DFT results

compound & symmetry & functional & self-trapping energy of the electron polaron [eV] & electron polaron level below the CBM [eV] \\
\hline
Cs2InAlF6 & Fm-3m & r2SCAN meta-GGA & 1.14 & 2.54 \\